DFT results

P substituting for S (P_S) in orpiment (As₂S₃) was studied in the study of a defect (r²SCAN+rVV10, along one configuration coordinate), where its room-temperature width of the acceptor's emission band equals 0.35 eV and its defect's Huang-Rhys factor equals 19.2.